First-principles data

According to DFT-PBEsol, CdTi₄C₂P [P6̄m2, No. 187] has a minimum optical phonon frequency ω_min at the Γ point (imaginary modes negative) of 76.97 1/cm, an ab-plane electron-phonon resistivity at 300 K of 21.46 μΩ-cm, a c-axis resistivity due to electron-phonon scattering at 300 K of 96.20 μΩ-cm, a dimensionless electron–phonon coupling λel-ph of 0.411 and an electron MFP at 300 K of 4.536 nm.